Simulation summary

Task: estimate the the Bethe-Salpeter equation (on r2SCAN's bands, from HSE06's gap) result for Li3NbS4 (I-42m, #121) (gap: HSE06).
Answer: E_opt (lowest bright exciton, band gap from HSE06) 2.55 eV

Q: What does the Bethe-Salpeter equation (on r2SCAN's bands, from HSE06's gap) give for Ba2LuO6Sb (Fm-3m, #225) (gap: HSE06)?
A: The E_opt (lowest bright exciton, band gap from HSE06) is 5.29 eV.

Q: What does the Bethe-Salpeter equation (on r2SCAN's bands, from HSE06's gap) give for Li2CN2 (R-3m) (gap: HSE06)?
A: The E_opt (lowest bright exciton, band gap from HSE06) is 5.21 eV.

Q: What does the Bethe-Salpeter equation (on r2SCAN's bands, from HSE06's gap) give for AgCl6Cs2Sc (Fm-3m, #225) (gap: HSE06)?
A: The E_opt (lowest bright exciton, band gap from HSE06) is 3.96 eV.

Task: estimate the the Bethe-Salpeter equation (on r2SCAN's bands, from HSE06's gap) result for aluminum oxide bromide (AlOBr) (Pmmn, #59) (gap: HSE06).
Answer: E_opt (lowest bright exciton, band gap from HSE06) 5.41 eV